First-principles data

compound; symmetry; case; functional; median speed (heat carriers along the best direction) [km/s]; median lifetime (heat carriers along the best direction) [ps]
iron rhodium selenide FeRh2Se4; C2/m; T = 300 K; r2SCAN; 1.9; 4.7